According to r2SCAN+rVV10 shifted to the HSE06 gap, Ga$_{4}$SnSb$_{2}$Te (I$\bar{4}$2m, #121) has a calculated E$_{onset}$ − E$_{g}$ of 0.09 eV, a direct absorption onset at α = 10 μm⁻¹ of 1.84 eV, an optical absorption coefficient for vertical transitions at a wavelength of 589 nm of 41 per μm and an ideal PCE at 0.5 μm absorber thickness (direct transitions only) of 23.5 %.

According to r2SCAN+rVV10 shifted to the HSE06 gap, Sr3EuN2I2 (P3m1) has a calculated E$_{onset}$ − E$_{g}$ of 0.06 eV, a direct absorption onset at α = 10 μm⁻¹ of 1.65 eV, an optical absorption coefficient for vertical transitions at a wavelength of 589 nm of 9.4 per μm and an ideal PCE at 0.5 μm absorber thickness (direct transitions only) of 28.6 %.

According to r2SCAN shifted to the HSE06 gap, Am$_{2}$Zr$_{7}$O$_{16}$ (R$\bar{3}$, #148) has a calculated E$_{onset}$ − E$_{g}$ of 0.18 eV, a direct absorption onset at α = 10 μm⁻¹ of 1.51 eV, an optical absorption coefficient for vertical transitions at a wavelength of 589 nm of 18 per μm and an ideal PCE at 0.5 μm absorber thickness (direct transitions only) of 29.1 %.

At the r2SCAN+rVV10 shifted to the HSE06 gap level, Rb$_{4}$Sc$_{3}$PuTe$_{8}$ (R$\bar{3}$m, #166) shows a calculated E$_{onset}$ − E$_{g}$ of 0.40 eV, a direct absorption onset at α = 10 μm⁻¹ of 2.38 eV, an optical absorption coefficient for vertical transitions at a wavelength of 589 nm of 2.5 per μm and an ideal PCE at 0.5 μm absorber thickness (direct transitions only) of 20.5 %.